Crystal  Symmetry  System  Functional  Remark  Result
Mg2SnTe3  P-3m1  -  HSE06  -  formation energy -0.72 eV per atom
FeTa3S6  P6_322  -  r²SCAN  -  states at the Fermi level 0.32 per eV per atom
Lu2ZrO5  C2/m  -  HSE06  -  computed least direct gap 5.31 eV; computed band gap with spin-orbit coupling 5.20 eV
Mg2Ti3O8  P6_3mc  -  r2SCAN+U  -  density 3.74 g/cm³; energy above competing phases 46 meV/atom
CsNa5H4F2  Cmmm  -  r²SCAN  -  density 2.306 g/cm³; mean distance to the nearest neighbour 2.348 Å; lattice constant a 5.361 Å; lattice constant b 14.70 Å; lattice constant c 5.299 Å; mean distance from Cs to its 6 nearest neighbours 2.707 Å
NiCd  Fd-3m  -  r²SCAN  -  log moment slope with log volume 2.28; hydrostatic bulk modulus 106 GPa
Mo3TiV2C6  P3m1  -  LDA  -  density of states within about 0.4 eV of the Fermi level 0.545 states/eV per atom
PbZrO4  I41md  -  r2SCAN with spin–orbit coupling  -  undoped Seebeck coefficient (900 K) -604 μV/K
GaVO4 (gallium vanadate)  Pnc2  -  r²SCAN  -  hole Frohlich coupling 3.23; hole polaron binding 266 meV; mean longitudinal polar phonon 78 meV
LaGaPo2  R-3m  -  r2SCAN+rVV10 shifted to the HSE06 gap  -  computed onset above band gap 0.97 eV; onset of direct absorption at 10 per μm 2.16 eV; direct absorption at 589 nm 8.9 per μm; efficiency of an ideal solar cell 0.5 μm thick by direct absorption 9.1 %
CaSiF6 (calcium hexafluorosilicate)  Fm-3m  -  r²SCAN  has imaginary modes  most imaginary phonon frequency -34 cm-1; highest phonon frequency 836 cm-1; highest longitudinal phonon frequency at gamma 836 cm-1
NaRh(CO3)2  R-3  -  r²SCAN  -  gap slope with pressure 9.6 meV/GPa; computed gap slope with log volume -0.65 eV; computed least direct gap slope with log volume -0.93 eV; hydrostatic bulk modulus 67.5 GPa
Mo2CoGe  F-43m  -  SevenNet-0 (machine-learned potential)  -  lowest optical phonon at the zone centre (negative if imaginary) -44.88 cm⁻¹
Mg2FeRuP2  Ibam  -  r²SCAN  -  states at the Fermi level 0.50 per eV per atom
Pd2Cu3Au  Cmmm  -  r²SCAN  -  interband ε2 (3 eV) 10; interband ε2 (5 eV) 5.1
GaP (gallium phosphide)  -  interstitial Hf (Hf_i) diffusion, neutral, unpaired electrons: 2  HSE06  -  migration barrier (in all three dimensions) 1.21 eV
Cr3(P2O7)2  P-1  -  r2SCAN+U  -  elastic constant (C45) -6.6 GPa; elastic constant (C46) 9.6 GPa; elastic constant (C56) -5.8 GPa
Cs3SrGe2Cl9  P-3m1  -  r2SCAN+rVV10  -  electron mass (in the ab plane) 0.62 m_e; electron mass (along c) 0.98 m_e
Cs2SrV2O7  C2/c  -  r²SCAN  -  field gradient Vzz (Cs) -4.66 ×10²¹ V/m²; field gradient's asymmetry (Cs) 0.59; quadrupole coupling size (Cs) 0.386 MHz; highest NQR line (Cs) 0.080 MHz; field gradient Vzz (Sr) 3.53 ×10²¹ V/m²; field gradient's asymmetry (Sr) 0.76
Rb2NaTaS4  P-1  -  r2SCAN+rVV10  -  quadrupole coupling size (Ta) 482 MHz; highest NQR line (Ta) 98.9 MHz
Pt(SO4)2  P-3  -  optB86b-vdW  -  computed band gap 1.81 eV
RbAcCr2O8  P-3m1  -  r2SCAN shifted to the HSE06 gap  -  refractive index at 589 nm (across c) 1.89; refractive index at 589 nm (along c) 1.93
weberite-type La3NbO7  Pnma  holes  r2SCAN with spin–orbit coupling  -  highest power factor over relaxation time (300 K) 8.5 ×10¹⁰ W/(m K² s); highest power factor over relaxation time (600 K) 13 ×10¹⁰ W/(m K² s); highest power factor over relaxation time (900 K) 14 ×10¹⁰ W/(m K² s)
P42/mnm IrO2(100) on P2/c MgWO4(010)  -  -  r2SCAN+rVV10  this method failed a lab check: work of separation  work of separation 0.967 J/m²